First-principles data

## AlB2-type NbB2 (space group P6/mmm)
PBEsol+DMFT results
electronic specific-heat coefficient γ: 2.616 mJ/(mol K²)
measured: Sommerfeld coefficient 2.331 mJ/(mol K²)

## Co2PdCu2 (space group C2/m)
PBEsol+DMFT results
electronic specific-heat coefficient γ: 99.60 mJ/(mol K²)